DFT results

ScZr4 (space group I4/m, tetragonal) | DFT-r2SCAN | V_zz at the Sc nucleus: -0.19 ×10²¹ V/m² | EFG asymmetry parameter η at the Sc site: 0.00 | magnitude of C_Q(Sc): 1.00 MHz | highest nuclear quadrupole resonance frequency of scandium: 0.215 MHz | V_zz at the Zr nucleus: -0.80 ×10²¹ V/m² | EFG asymmetry parameter η at the Zr site: 0.16
Sc8P3S4 (space group C2/m, monoclinic) | DFT-r2SCAN | mean atoms-in-molecules (AIM) basin volume for Sc: 12.6 Å3 | mean atoms-in-molecules (AIM) basin volume for P: 27.8 Å3 | mean atoms-in-molecules (AIM) basin volume for S: 25.0 Å3
Cd2SnSiP4 (space group I-4, tetragonal) | PET-OMat-S (machine-learned potential) | minimum optical phonon frequency ω_min at the Γ point (imaginary modes negative): 61.99 cm^-1 | direction-averaged lattice contribution to the thermal conductivity at 300 K: 10.19 W m⁻¹ K⁻¹ | phonon thermal conductivity perpendicular to the c-axis at 300 K: 10.52 W m⁻¹ K⁻¹ | c-axis component of the lattice thermal conductivity tensor at 300 K: 9.531 W m⁻¹ K⁻¹ | κ_l,avg (300 K, no isotope scattering): 10.51 W m⁻¹ K⁻¹
BaVSbO6 (space group P-31c, trigonal) | DFT-r2SCAN | electron–LO-phonon coupling constant α_e: 4.48 | polaron binding energy E_pol (electron): 219 meV | polaron effective mass m*_p (electron): 4.2 mₑ | average energy of the polar longitudinal-optic modes: 49 meV
Y3IrAg2In3 (space group P-62m) | DFT-r2SCAN | In 5s orbital occupancy per atom: 1.2 | E_F-referenced center of mass of the occupied In 5s partial DOS: -5.85 eV | In 5p orbital occupancy per atom: 2.4 | E_F-referenced center of mass of the occupied In 5p partial DOS: -2.46 eV
AgGa8Al5 (space group I-4) | DFT-r2SCAN | Al 3p orbital occupancy per atom: 1.9 | E_F-referenced center of mass of the occupied Al 3p partial DOS: -4.55 eV
BeZrO3 (space group R-3c, rhombohedral) | DFT-HSE06 | formation energy per atom: -3.2 eV atom⁻¹
Sr3AlP3 (space group Cmce, orthorhombic) | r²SCAN+rVV10 | m_e* along c: 0.50 mₑ | electron effective mass along b: 0.66 mₑ | a-axis electron effective mass: 0.87 mₑ